HfGeO4 (Cmmm) | SevenNet-0+D3(BJ) (machine-learned potential) | formation energy -2.6 eV per atom
K3GaO3 (C2/m) | r2SCAN | formation energy -1.8 eV per atom